Calculated properties

Calculations on Hf₃Ir₂Zn intermetallic (Cmmm, no. 65) with r2SCAN meta-GGA yield a minimum Hf–Ir interatomic distance of 2.82 Å and a minimum Hf–Zn interatomic distance of 2.84 Å.
Calculations on Y2Mg7 (Cmcm) with r2SCAN meta-GGA yield a shortest Mg–Mg bond length of 2.92 Å and a minimum Y–Mg interatomic distance of 3.42 Å.
With r2SCAN+U+rVV10, we obtain for MnBrCl2 (C2/m) a minimum Mn–Cl interatomic distance of 2.28 Å and a minimum Mn–Br interatomic distance of 2.49 Å.
Calculations on LaIr2Al3 (P6/mmm) with r2SCAN meta-GGA yield a minimum Ir–Al interatomic distance of 2.60 Å and a minimum La–Ir interatomic distance of 3.19 Å.
Calculations on Tl₂NbBr₄F₂ (I4/mmm, no. 139) with r2SCAN+rVV10 yield a minimum Nb–F interatomic distance of 1.89 Å, a minimum Nb–Br interatomic distance of 2.63 Å and a minimum Tl–Br interatomic distance of 3.40 Å.
With r2SCAN+U, we obtain for Sr₆YFe(BO₃)₆ (R3̄, no. 148) a minimum B–O interatomic distance of 1.36 Å, a minimum Fe–O interatomic distance of 2.03 Å, a minimum Y–O interatomic distance of 2.27 Å and a minimum Sr–O interatomic distance of 2.53 Å.
Calculations on Sc₁₂Co₅Al intermetallic (Immm, no. 71) with r2SCAN meta-GGA yield a shortest Co–Co bond length of 2.18 Å, a minimum Sc–Co interatomic distance of 2.49 Å and a minimum Sc–Al interatomic distance of 3.02 Å.
Calculations on CsSiTe₃ (Cc, no. 9) with r2SCAN+rVV10 yield a minimum Si–Te interatomic distance of 2.44 Å and a minimum Cs–Te interatomic distance of 3.84 Å.
Calculations on C₁₀H₁₅NO₂ (P1̄, no. 2) with r2SCAN+rVV10 yield a minimum C–H interatomic distance of 1.08 Å, a minimum O–N interatomic distance of 1.25 Å, a minimum C–N interatomic distance of 1.31 Å, a shortest C–C bond length of 1.34 Å and a minimum C–O interatomic distance of 1.47 Å.
With r2SCAN+rVV10, we obtain for C22H28I2N4O2PtS2 (P-1) a minimum N–H interatomic distance of 1.02 Å, a minimum H–C interatomic distance of 1.08 Å, a minimum C–O interatomic distance of 1.23 Å, a minimum N–C interatomic distance of 1.32 Å, a shortest C–C bond length of 1.38 Å and a minimum C–S interatomic distance of 1.70 Å.
With r2SCAN meta-GGA, we obtain for La₄Ag₃Au intermetallic (Pmm2, no. 25) a shortest Ag–Ag bond length of 3.04 Å, a minimum Ag–Au interatomic distance of 3.09 Å, a minimum La–Au interatomic distance of 3.20 Å and a minimum La–Ag interatomic distance of 3.21 Å.
Calculations on Sc2Co2Si (C2/c) with r2SCAN meta-GGA yield a shortest Co–Co bond length of 2.26 Å, a minimum Co–Si interatomic distance of 2.35 Å and a minimum Sc–Co interatomic distance of 2.67 Å.
Calculations on NiAlGe (F-43m) with r2SCAN meta-GGA yield a minimum Ni–Al interatomic distance of 2.42 Å and a minimum Ni–Ge interatomic distance of 2.42 Å.
Calculations on Zn₂₈In intermetallic (I4̄3m, no. 217) with r2SCAN meta-GGA yield a shortest Zn–Zn bond length of 2.56 Å and a minimum Zn–In interatomic distance of 3.01 Å.
Calculations on the lanthanum magnesium silicide LaMg₂Si₂ (I4/mmm, no. 139) with r2SCAN meta-GGA yield a shortest Si–Si bond length of 2.42 Å, a minimum Mg–Si interatomic distance of 2.73 Å and a minimum La–Si interatomic distance of 3.30 Å.
With r2SCAN+U+rVV10, we obtain for FeIBr (P1̄, no. 2) a minimum Fe–Br interatomic distance of 2.48 Å and a minimum Fe–I interatomic distance of 2.66 Å.